formula & method & mean energy of a set of vacancies with the RPA's correction [eV] \\
\hline
NiAs-type PtSn & r2SCAN with the RPA's correction & 1.66 \\